ZnSO4·H2O(0 1 1) (C2/c), O-terminated, with 2 O beneath by r2SCAN meta-GGA → position of filled surface states above the valence band edge 0.32 eV, empty surface state depth below EC 0.10 eV, average surface stress (fxx + fyy)/2 (positive in tension) 0.9 N/m
HfV4Mo (F-43m) by r2SCAN meta-GGA → electric field gradient Vzz at Hf 0.00 ×10²¹ V/m², electric field gradient Vzz at V 2.61 ×10²¹ V/m², quadrupole asymmetry parameter for vanadium 0.00, size of the V NMR quadrupolar coupling CQ 3.29 MHz, V NQR frequency ν_NQR (highest line) 0.704 MHz, electric field gradient Vzz at Mo 0.00 ×10²¹ V/m²
Gd2SiO4Te (Pbcm), T = 300 K by r2SCAN meta-GGA → median phonon mean free path for heat conduction 13 nm, median vg (heat carriers) 2.0 km s⁻¹, median phonon lifetime (heat-carrying modes) 7.4 ps
zincblende ZnS (F-43m), Al(Zn)-V(S) pair by HSE06 hybrid DFT → binding energy (positive if bound) for Al(Zn)^{+1} + V(S)^{+2} ⇌ (Al(Zn)–V(S))^{+3} -1.57 eV, binding energy (positive if bound) for Al(Zn)^{+1} + V(S)^{0} ⇌ (Al(Zn)–V(S))^{+1} -0.28 eV, binding energy (positive if bound) for Al(Zn)^{+1} + V(S)^{-2} ⇌ (Al(Zn)–V(S))^{-1} 0.91 eV
Ni9SnSb2 (P4/mmm) by r2SCAN meta-GGA → occupation n_3d per Ni atom 8.9, nickel 3d band centre (filled states only, Fermi level at zero) -2.05 eV, occupation n_5s per Sn atom 1.5, tin 5s band centre (filled states only, Fermi level at zero) -8.83 eV, occupation n_5p per Sn atom 3.0, tin 5p band centre (filled states only, Fermi level at zero) -4.75 eV
Y5AgAl4 (P4/mmm) by r2SCAN meta-GGA → modulus of rigidity 36.3 GPa, modulus of elasticity 92.3 GPa, Poisson's coefficient ν 0.27, D_calc 4.66 g/cc, bulk modulus −V(∂P/∂V) 67.2 GPa, universal elastic anisotropy (AU) 2.5
CaAu6In (Pm-3) by r2SCAN meta-GGA → reflectance (λ = 450 nm) 49 %, reflectance (λ = 550 nm) 56 %, reflectance (λ = 633 nm) 64 %, reflectance (λ = 650 nm) 66 %
Rb12NpO7 (R-3) by r2SCAN+rVV10 → distance between the nearest neptunium and oxygen atoms 2.09 Å, distance between the nearest rubidium and oxygen atoms 2.70 Å
Cu2InS3 (Fdd2) by r2SCAN meta-GGA → mean atomic volume 19.8 Å^3/atom
C9H20Cl4N4O2Si (P21) by r2SCAN+rVV10 → formation energy from the elements -0.28 eV/atom
Li2Ba3Si2 (Pbcm) by r2SCAN meta-GGA → avg. Bader vol. (Li) 4.4 Å^3, avg. Bader vol. (Ba) 32.5 Å^3, avg. Bader vol. (Si) 53.0 Å^3
Pb4S3Te (Cmmm) by WC (remark: doubtful: the gap is so narrow that the bands may be crossed or inverted) → calculated band-gap energy 0.10 eV
hexagonal AcBr3(10-10)/orthorhombic P(010) interface by r2SCAN+rVV10 → work of interfacial separation 0.16 J/m², closest atomic contact across the interface 3.30 Å, interfacial dipole 0.09 eV
ThSnTe3 (P21/m) by r2SCAN+rVV10 → electron DOS mass mde 1.5 m₀, conduction-band effective DOS at 300 K 4.6e+19 cm⁻³, energy of the next conduction band above the lowest one 0.05 eV, effective mass (holes) 0.63 m₀, DOS effective mass m*_DOS (holes) 0.86 m₀, effective density of states in the valence band at 300 K 2e+19 cm⁻³
2H-MoTe2 (P63/mmc), Sb on Te's site, in the growth that favours it most by r2SCAN+rVV10 with HSE06 band edges (remark: further charges may be stable) → defect formation energy E^f for a mid-gap Fermi level 0.63 eV
WRh2Co (Ama2), neutral Co-on-W antisite, 32-atom cell by rMS-RPBEl → DOS near EF (about ±0.4 eV) 0.626 states/eV per atom, spin polarization near the Fermi level -6.72 %, maximum spin magnetic moment on a single atom 2.152 Bohr magnetons
CsCaInBr2Cl4 (C2) by PET-OMat-S (machine-learned potential) → isotropic shear modulus μ (Hill approximation) 4.03 GPa, VRH-averaged elastic modulus E 10.79 GPa, Poisson's ratio (Voigt–Reuss–Hill average) 0.338, speed of sound (longitudinal, polycrystalline) 2.403 km s⁻¹, vt (polycrystal) 1.189 km s⁻¹, Debye temperature from elastic constants 118.0 K
Zr5Rh4Cu (P4/mmm) by r2SCAN meta-GGA → reflectance (λ = 450 nm) 32 %, reflectance (λ = 550 nm) 47 %, reflectance (λ = 633 nm) 60 %, reflectance (λ = 650 nm) 61 %
NiRh3Pt12 (P4/mmm) by r2SCAN meta-GGA → D_calc 19 g/cc
Ti3TaN4 (Pm-3m), neutral N vacancy, N-rich by r2SCAN meta-GGA → ΔEf 2.65 eV
TaFe4Hg (F-43m) by MACE-MPA-0 (machine-learned potential) → mean atomic volume 13.8 Å^3/atom
TaWMo (Amm2) by HSE06 hybrid DFT → formation energy from the elements -0.12 eV/atom
hcp Fe (P63/mmc) by PET-OMAD-S (machine-learned potential) (remark: without LO-TO splitting) → highest-frequency Γ mode without LO–TO splitting 295 cm^-1
Y3Se4 (C2/m) by r2SCAN+rVV10 → abs. cross section per particle volume (small sphere in water, 400–700 nm) 3.9 μm²/μm³, abs. cross section per particle volume (small sphere in water, 700–1350 nm) 12 μm²/μm³
Ta2Pd4Au3(1 0 0) (C2/m), 8.4 Å thick layer by r2SCAN meta-GGA → mean distance to the closest neighbouring atom 2.648 Å, distance between the top and bottom atomic planes of the slab 7.248 Å, minimum interatomic distance 2.533 Å
Rb2Sn4TeI8 (I4/m) by HSEsol → calculated band-gap energy 2.23 eV
C7H13Br3OTe (P-1) by r2SCAN+rVV10 → avg. Bader vol. (C) 9.7 Å^3, avg. Bader vol. (H) 6.3 Å^3, avg. Bader vol. (O) 16.0 Å^3, avg. Bader vol. (Te) 23.8 Å^3, avg. Bader vol. (Br) 37.4 Å^3
SrW2Si2C (P4/mmm) by r2SCAN meta-GGA → occupation n_5d per W atom 5.1, tungsten 5d band centre (filled states only, Fermi level at zero) -3.30 eV, occupation n_3p per Si atom 3.0, silicon 3p band centre (filled states only, Fermi level at zero) -3.51 eV, occupation n_2p per C atom 3.3, carbon 2p band centre (filled states only, Fermi level at zero) -4.56 eV
TaNb15 (Cmmm) by r2SCAN meta-GGA → optical dielectric constant (real part, 633 nm) -1.8, imaginary part of the dielectric function at 633 nm 17
PtAt2Br2 (Cmmm) by r2SCAN+rVV10 → effective mass of holes in the a direction 0.86 m₀, hole effective mass along the c axis 3.6 m₀, m*h,b 4.5 m₀
wurtzite MnO by r2SCAN+U → net magnetization 0.00 Bohr magnetons per atom
Sr2RhPd3Ga4 (P-4m2) by r2SCAN meta-GGA (remark: metallic, and in good metals electrons carry most of the heat) → Pugh's ductility index (B/G) 3.16, longitudinal elastic wave velocity (vl) 4.19 km s⁻¹, shear-wave speed cs 1.98 km s⁻¹, Debye-averaged speed of sound 2.23 km s⁻¹, ΘD 246 K, minimum lattice contribution to the thermal conductivity 0.62 W/m·K